Formula; Symmetry; Theory; Result
Zn₂Zr₃Y₂; R3m, #160; DFT (r2SCAN); "distance to the convex hull 50 meV/atom; cohesive energy 4.21 eV per atom; density of states at the Fermi energy 0.31 per eV per atom; bare linear specific-heat coefficient γb 5.18 mJ/(mol K²); density 6.04 g/cc"
Ta₄MnS₈; P6₃/mmc, #194; DFT (r2SCAN); "lattice vibrational entropy at 50 K 27 J/(mol K); lattice vibrational entropy at 100 K 94 J/(mol K); lattice vibrational entropy at 200 K 229 J/(mol K); lattice vibrational entropy at 298 K 335 J/(mol K); lattice vibrational entropy at 600 K 547 J/(mol K); lattice vibrational entropy at 1000 K 710 J/(mol K)"
Ga₆La₁₂C; R-3, #148; DFT (r2SCAN); "distance to the convex hull 72 meV/atom; cohesive energy 4.21 eV per atom; density of states at the Fermi energy 0.61 per eV per atom; bare linear specific-heat coefficient γb 27.2 mJ/(mol K²); density 5.94 g/cc"
Ga₂Cu₂PdNiZr₂; P-4m2, #115; DFT (r2SCAN); "distance to the convex hull 70 meV/atom; cohesive energy 4.70 eV per atom; density of states at the Fermi energy 0.34 per eV per atom; bare linear specific-heat coefficient γb 6.40 mJ/(mol K²); density 8.50 g/cc"